* 2H-BaNiO3 (P63/mmc), Ba on Ni's site: r²SCAN with HSE06 band edges (remark: further charges may be stable) zero phonon line (electron capture at charge +2) 1.71 eV, relaxation energy (electron capture at charge +2) 0.81 eV, mean phonon energy (electron capture at charge +2) 56 meV, classical barrier to nonradiative capture (electron capture at charge +2) 0.25 eV, emission peak if radiative (electron capture at charge +2) 0.91 eV, emission width at 300 K (electron capture at charge +2) 0.56 eV
* Tl4SiC4 (#186): r2SCAN energy of formation 1.36 eV per atom
* TaMo3Fe8 (#156): r2SCAN mean Bader charge (Ta) 0.99 e, mean Bader charge (Mo) 0.25 e, mean Bader charge (Fe) -0.22 e
* K2Ti(OH)6 (#148): r²SCAN+rVV10 field gradient Vzz (K) 2.80 ×10²¹ V/m², field gradient's asymmetry (K) 0.00, quadrupole coupling size (K) 4.09 MHz, highest NQR line (K) 2.04 MHz, field gradient Vzz (Ti) -0.42 ×10²¹ V/m², field gradient's asymmetry (Ti) 0.00
* BaGdCl5 (#15): r²SCAN+rVV10 field gradient Vzz (Ba) 4.22 ×10²¹ V/m², field gradient's asymmetry (Ba) 0.30, quadrupole coupling size (Ba) 24.1 MHz, highest NQR line (Ba) 12.2 MHz, field gradient Vzz (Gd) 9.01 ×10²¹ V/m², field gradient's asymmetry (Gd) 0.88
* PdSe2 (#194): RPA@r²SCAN energy relative to the octahedral (1T) structure 294.8 meV/atom
* Pt2PdSe6 (#162), sheet, 2L: r²SCAN+D3(BJ) cleavage energy 0.52 J/m²
* NiV2(NH3)2O6 (#62): r²SCAN+U shifted to the HSE06 gap refractive index at long wavelengths 1.89, electronic permittivity 3.59, refractive index at 589 nm 1.96, birefringence at long wavelengths 0.196, birefringence at 589 nm 0.216, Abbe number 17